Calculated properties

LiPd2Al (space group Fm-3m) was studied in DFT-r2SCAN, where its volume of the conventional unit cell (Z = 4) equals 214.1 Å³. Within DFT (LDA), Li2GeO3 (space group C2/c) is found to have a volume of the conventional unit cell of 388.3 Å³ and a number of atoms in the cell of 48. WTiO5 (space group Pmn2_1) was studied in MACE-MPA-0 (machine-learned potential), where its volume of the conventional unit cell equals 192.0 Å³ and its number of atoms in the cell equals 14. Within DFT-PBEsol, GaPtMn2 (space group Pmmm) is found to have a volume of the conventional unit cell (Z = 1) of 54.17 Å³ and a volume per atom of 13.54 Å³.